Simulation summary

AgSbTe (Pnma); r2SCAN+rVV10; unit cell volume (Z = 4): 392.8 Å³
B1 LiCl; DFT-PBE; unit-cell volume: 136.6 Å³; number of formula units Z: 4; volume per atom: 17.08 Å³
Mn$_4$N (Pm$\bar{3}$m); SevenNet-l3i5 (machine-learned potential); unit cell volume (Z = 1): 52.46 Å³
Li$_2$MnCuP$_2$ (I$\bar{4}$2d); DFT (r2SCAN); cell volume V (Z = 4): 357.6 Å³; volume per atom: 14.90 Å³